First-principles data

r2SCAN predicts that SrCaInAl (F4̄3m) has a conventional cell volume of 472.5 Å³, a number of atoms in the cell of 16 and a volume per atom of 29.53 Å³.
r2SCAN+U gives Ba2CeSbO6 (C2/m) a conventional cell volume (20 atoms) of 318.8 Å³ and a volume per atom of 15.94 Å³.
PBEsol gives cubic aluminum antimonide a conventional cell volume (Z = 4) of 234.7 Å³ and a volume per atom of 29.34 Å³.
r2SCAN predicts that MnCo₄Pt₃ (R3̄m) has a conventional cell volume (hexagonal axes, 48 atoms) of 632.6 Å³ and a volume per atom of 13.18 Å³.
PBE+D3 predicts that PbHgSe₂ (R3m) has a conventional cell volume (hexagonal axes) of 387.8 Å³, a number of atoms in the cell of 12 and a volume per atom of 32.32 Å³.
OFR2 predicts that Zn₄OTe₂S (P4̄2m) has a conventional cell volume of 167.3 Å³ and a number of formula units Z of 1.
PBEsol predicts that Mg₂SiGeSb₄ (I4̄) has a conventional cell volume of 487.6 Å³ and a number of atoms in the cell of 16.
r2SCAN predicts that Si₂Se (Cmcm) has a conventional cell volume (12 atoms) of 267.1 Å³.